{"compound": "SnGa3Sc4", "space_group": "Pmm2", "method": "DFT (r2SCAN)", "Ga–Ga nearest-neighbor distance [angstrom]": 2.56, "minimum Ga–Sn interatomic distance [angstrom]": 2.70, "minimum Sc–Ga interatomic distance [angstrom]": 2.80}
{"compound": "SeI2Cl", "space_group": "P1", "method": "r2SCAN+rVV10", "minimum Se–Cl interatomic distance [angstrom]": 2.22, "Se–Se nearest-neighbor distance [angstrom]": 2.43, "minimum Se–I interatomic distance [angstrom]": 2.64, "minimum I–Cl interatomic distance [angstrom]": 2.68, "I–I nearest-neighbor distance [angstrom]": 2.82}
{"compound": "Hf3NiIr2GaAl2", "space_group": "Amm2", "method": "DFT (r2SCAN)", "minimum Ni–Al interatomic distance [angstrom]": 2.46, "minimum Ni–Ga interatomic distance [angstrom]": 2.48, "minimum Ir–Al interatomic distance [angstrom]": 2.72, "minimum Hf–Ir interatomic distance [angstrom]": 2.74}
{"compound": "Zn2Eu3Sb3O14", "space_group": "R-3m", "method": "DFT (r2SCAN)", "minimum Zn–O interatomic distance [angstrom]": 1.91, "minimum Sb–O interatomic distance [angstrom]": 1.94, "minimum Eu–O interatomic distance [angstrom]": 2.35}
{"compound": "Ga11PdCa", "space_group": "C2/m", "method": "DFT (r2SCAN)", "Ga–Ga nearest-neighbor distance [angstrom]": 2.59, "minimum Pd–Ga interatomic distance [angstrom]": 2.59, "minimum Ca–Ga interatomic distance [angstrom]": 3.31}
{"compound": "AgAsSe2", "space_group": "P3m1", "method": "r2SCAN+rVV10", "minimum As–Se interatomic distance [angstrom]": 2.34, "minimum Ag–Se interatomic distance [angstrom]": 2.62}
{"compound": "Au3CuY2Ge4", "space_group": "P-4m2", "method": "DFT (r2SCAN)", "minimum Au–Ge interatomic distance [angstrom]": 2.47, "minimum Cu–Ge interatomic distance [angstrom]": 2.54, "minimum Y–Ge interatomic distance [angstrom]": 3.11}
{"compound": "Cr2BiCaO8", "space_group": "I-4m2", "method": "DFT (r2SCAN)", "minimum Cr–O interatomic distance [angstrom]": 1.67, "minimum Bi–O interatomic distance [angstrom]": 2.38, "minimum Ca–O interatomic distance [angstrom]": 2.39}
{"compound": "C12H10Br3N3O2", "space_group": "P-1", "method": "r2SCAN+rVV10", "minimum H–O interatomic distance [angstrom]": 0.97, "minimum H–N interatomic distance [angstrom]": 1.01, "minimum C–H interatomic distance [angstrom]": 1.07, "minimum C–O interatomic distance [angstrom]": 1.23, "minimum C–N interatomic distance [angstrom]": 1.35, "C–C nearest-neighbor distance [angstrom]": 1.37}
{"compound": "Ag4Cu2Sr3", "space_group": "C2/m", "method": "DFT (r2SCAN)", "minimum Cu–Ag interatomic distance [angstrom]": 2.58, "minimum Sr–Ag interatomic distance [angstrom]": 3.30}
{"compound": "IrCoFe6", "space_group": "P4/mmm", "method": "DFT (r2SCAN)", "minimum Fe–Co interatomic distance [angstrom]": 2.47, "Fe–Fe nearest-neighbor distance [angstrom]": 2.47, "minimum Fe–Ir interatomic distance [angstrom]": 2.53}
{"compound": "Ti3CS", "space_group": "Cmcm", "method": "DFT (r2SCAN)", "minimum Ti–C interatomic distance [angstrom]": 2.08, "minimum Ti–S interatomic distance [angstrom]": 2.42}
{"compound": "Zn4CuNi15", "space_group": "P4/mmm", "method": "DFT (r2SCAN)", "minimum Ni–Cu interatomic distance [angstrom]": 2.47, "Ni–Ni nearest-neighbor distance [angstrom]": 2.47, "minimum Ni–Zn interatomic distance [angstrom]": 2.49}
{"compound": "MoIn2RbF8", "space_group": "C2/m", "method": "r2SCAN+U", "minimum Mo–F interatomic distance [angstrom]": 2.04, "minimum In–F interatomic distance [angstrom]": 2.17, "minimum Rb–F interatomic distance [angstrom]": 2.63}
{"compound": "Co7Fe3", "space_group": "C2/m", "method": "DFT (r2SCAN)", "Co–Co nearest-neighbor distance [angstrom]": 2.43, "minimum Fe–Co interatomic distance [angstrom]": 2.43}
{"compound": "Cu6OF11", "space_group": "P1", "method": "DFT (r2SCAN)", "minimum Cu–O interatomic distance [angstrom]": 1.82, "minimum Cu–F interatomic distance [angstrom]": 1.90}
{"compound": "TcK6As4", "space_group": "P63mc", "method": "r2SCAN+rVV10", "minimum Tc–As interatomic distance [angstrom]": 2.37, "minimum K–As interatomic distance [angstrom]": 3.30}
{"compound": "FeV5Si2", "space_group": "P-4m2", "method": "DFT (r2SCAN)", "V–V nearest-neighbor distance [angstrom]": 2.30, "minimum V–Fe interatomic distance [angstrom]": 2.32, "minimum V–Si interatomic distance [angstrom]": 2.57}
{"compound": "WOI2Br2", "space_group": "C2/m", "method": "r2SCAN+rVV10", "minimum W–O interatomic distance [angstrom]": 1.89, "minimum W–Br interatomic distance [angstrom]": 2.46, "minimum W–I interatomic distance [angstrom]": 2.70}
{"compound": "PtPdB", "space_group": "Pmn21", "method": "DFT (r2SCAN)", "minimum Pt–B interatomic distance [angstrom]": 2.09, "minimum Pd–B interatomic distance [angstrom]": 2.18}
{"compound": "In5Ag6Mg", "space_group": "C2/m", "method": "DFT (r2SCAN)", "minimum Mg–Ag interatomic distance [angstrom]": 2.90, "minimum Ag–In interatomic distance [angstrom]": 2.92}
{"compound": "Sr2Pd2Al3", "space_group": "C2/m", "method": "DFT (r2SCAN)", "minimum Pd–Al interatomic distance [angstrom]": 2.58, "minimum Sr–Pd interatomic distance [angstrom]": 3.10}
{"compound": "La3MnGa3Ge2", "space_group": "P-62m", "method": "DFT (r2SCAN)", "minimum Mn–Ga interatomic distance [angstrom]": 2.76, "minimum Ga–Ge interatomic distance [angstrom]": 2.91, "minimum La–Mn interatomic distance [angstrom]": 3.00}
{"compound": "Mn3TeO8", "space_group": "P1", "method": "r2SCAN+U", "minimum Mn–O interatomic distance [angstrom]": 1.85, "minimum Te–O interatomic distance [angstrom]": 1.89}
{"compound": "Ga5Ca", "space_group": "I4/mmm", "method": "DFT (r2SCAN)", "Ga–Ga nearest-neighbor distance [angstrom]": 2.45, "minimum Ca–Ga interatomic distance [angstrom]": 3.26}
{"compound": "Ni7Ge8", "space_group": "P2/m", "method": "DFT (r2SCAN)", "minimum Ni–Ge interatomic distance [angstrom]": 2.35}
{"compound": "ScMg5Pd4", "space_group": "P4/mmm", "method": "DFT (r2SCAN)", "minimum Mg–Pd interatomic distance [angstrom]": 2.72, "minimum Sc–Mg interatomic distance [angstrom]": 3.18}
{"compound": "Nd2LiCsSe4", "space_group": "Cmcm", "method": "r2SCAN+rVV10", "minimum Li–Se interatomic distance [angstrom]": 2.51, "minimum Nd–Se interatomic distance [angstrom]": 2.93, "minimum Cs–Se interatomic distance [angstrom]": 3.52}
{"compound": "V2Mo2Al", "space_group": "C2/m", "method": "DFT (r2SCAN)", "minimum V–Mo interatomic distance [angstrom]": 2.62, "Al–Al nearest-neighbor distance [angstrom]": 2.64}
{"compound": "Rh5RuCr6", "space_group": "Immm", "method": "DFT (r2SCAN)", "minimum Cr–Rh interatomic distance [angstrom]": 2.65, "minimum Cr–Ru interatomic distance [angstrom]": 2.65}
{"compound": "SnTi4O10", "space_group": "P-1", "method": "DFT (r2SCAN)", "minimum Ti–O interatomic distance [angstrom]": 1.87, "minimum Sn–O interatomic distance [angstrom]": 2.04}
{"compound": "Ti5Al2N3", "space_group": "R-3m", "method": "DFT (r2SCAN)", "minimum Ti–N interatomic distance [angstrom]": 2.07, "minimum Al–Ti interatomic distance [angstrom]": 2.81}